Calculated properties

With r2SCAN meta-GGA, we obtain for Hf2Ni2Sb (space group P4/mbm) a DOS at the Fermi level of 0.32 per eV per atom.

With r2SCAN meta-GGA, we obtain for Ag2Mg2F7 (space group Fd-3m) a DOS at the Fermi level of 0.22 per eV per atom.